Simulation summary

Mn3Ni (space group P4/mmm)
functional: DFT-r2SCAN
R at λ = 450 nm: 43 %
R at λ = 550 nm: 42 %
R at λ = 633 nm: 41 %
R at λ = 650 nm: 42 %

orthorhombic ZrPtAu (space group Cmcm)
functional: DFT-r2SCAN
R at λ = 450 nm: 47 %
R at λ = 550 nm: 45 %
R at λ = 633 nm: 41 %
R at λ = 650 nm: 40 %